## Ac2CuSi2 (space group Cmcm)
r²SCAN results
cell volume (Z = 4): 508.6 Å³

## Ba2Pt4ZnGe3 (space group P-4m2)
r²SCAN results
unit-cell volume: 208.0 Å³
number of atoms in the cell: 10